Computed values

Task: estimate the HSE06 result for dithallium trioxide (Pnma).
Answer: calculated E$_{gap}$ 0.35 eV
In experiments on Tl2O3 (Ia-3), the band gap is 1.4 eV.

Task: estimate the r2SCAN+D3(BJ) result for B4N3P (R-3m).
Answer: calculated E$_{gap}$ 2.93 eV

Q: What does HSE06@PBE give for a (100) slab of ferroelectric orthorhombic hafnium(IV) oxide (slab thickness = 7.8 Å)?
A: The calculated E$_{gap}$ is 5.94 eV.
In the lab, bulk HfO2 (phase not stated) shows a band gap of 5.65 eV (300 K).

Q: What does GW (G₀W₀@r2SCAN) give for Ca$_2$BCF$_3$ (Cmce) (start: r²SCAN)?
A: The calculated E$_{gap}$ is 2.07 eV.

Task: estimate the r2SCAN result for Sr$_2$PdS$_3$ (Immm).
Answer: calculated E$_{gap}$ 0.00 eV

Task: estimate the r2SCAN+rVV10 result for HAlO$_2$ (Pmn2$_1$) (biaxial ε$_∥$ = +1.5%, (001) plane).
Answer: calculated E$_{gap}$ 6.61 eV

Task: estimate the r2SCAN+rVV10 result for ThNiSi (I4$_1$md).
Answer: calculated E$_{gap}$ 0.00 eV

Task: estimate the r2SCAN+rVV10 result for plumbous iodide (P2$_1$/m).
Answer: calculated E$_{gap}$ 2.45 eV
Measurements on PbI2 (P-3m1) find a band gap of 2.6 eV (300 K).